| compound | symmetry | functional | result |
|---|---|---|---|
| Y₆GeSi₂Se₃ | C2/m | r2SCAN | volume of the conventional unit cell 599.5 Å³; number of atoms in the cell 24; volume per atom 24.98 Å³ |
| Ca₂AsPS₆ | R3 | MACE-MPA-0+D3(BJ) (machine-learned potential) | volume of the conventional unit cell (hexagonal axes) 689.0 Å³; number of formula units Z 3 |
| Ca₂NbSnO₆ | Pmm2 | PBEsol | volume of the conventional unit cell (10 atoms) 132.6 Å³ |
| Ag₅CuSn₂ | P2₁/m | PBEsol | volume of the conventional unit cell (Z = 2) 279.6 Å³; volume per atom 17.48 Å³ |
| CuHg2GaS4 | I-4 | PET-OMAD-S (machine-learned potential) | volume of the conventional unit cell (Z = 2) 343.5 Å³ |
| HgZn₂PBi | P4mm | PBE+D3(BJ) | volume of the conventional unit cell 120.8 Å³; number of formula units Z 1; volume per atom 24.15 Å³ |
| Ge (germanium) | - | MACE-MPA-0 (machine-learned potential) | volume of the conventional unit cell (8 atoms) 187.1 Å³; volume per atom 23.38 Å³ |
| Y₅Mo₂O₁₂ | C2/m | SevenNet-0 (machine-learned potential) | volume of the conventional unit cell (38 atoms) 518.7 Å³ |
| Ga₄PAs₃ | Pc | PBEsol | volume of the conventional unit cell 351.8 Å³; number of formula units Z 2 |
| Sr2AsBr | R-3m | r2SCAN | volume of the conventional unit cell (hexagonal axes, Z = 3) 398.7 Å³ |
| GaBSbAs | Pmm2 | r2SCAN | volume of the conventional unit cell 82.25 Å³; number of atoms in the cell 4 |
| Ag₂Te₂S | C2/m | N12 | volume of the conventional unit cell (Z = 4) 534.1 Å³ |
| Ni2AlO4 | Imma | r2SCAN+U | volume of the conventional unit cell (Z = 4) 266.8 Å³; volume per atom 9.530 Å³ |
| SrSn3S4 | Pm | HSEsol | volume of the conventional unit cell (Z = 1) 194.3 Å³ |
| Mg2Zn2Se3Te | Pm | PET-OMAD-S (machine-learned potential) | volume of the conventional unit cell 205.7 Å³; number of formula units Z 1 |
| AuSn₂ | Pnnm | r2SCAN | volume of the conventional unit cell (6 atoms) 152.0 Å³ |
| KInNb₂B₄O₁₂ | Pc | r2SCAN | volume of the conventional unit cell (Z = 2) 541.2 Å³ |
| NiPb3P4 | I-42m | r2SCAN+rVV10 | volume of the conventional unit cell 399.1 Å³; number of atoms in the cell 16 |
| In₅AlSb₃As₃ | P3m1 | r2SCAN | volume of the conventional unit cell (12 atoms) 370.5 Å³; volume per atom 30.88 Å³ |
| stannite Cu₂CdSnTe₄ | - | HSE06 | volume of the conventional unit cell 487.7 Å³; number of formula units Z 2; volume per atom 30.48 Å³ |
| V₃B₄ | C2/m | SevenNet-0 (machine-learned potential) | volume of the conventional unit cell 119.7 Å³; number of formula units Z 2 |
| Ba₂LaPuO₆ | P2₁/c | r2SCAN | volume of the conventional unit cell 348.0 Å³; number of atoms in the cell 20 |
| Na₃LuCl₆ | R3̄ | LDA | volume of the conventional unit cell (hexagonal axes, 30 atoms) 721.9 Å³ |
| TiV4W | F-43m | HSE06 | volume of the conventional unit cell (Z = 4) 337.6 Å³ |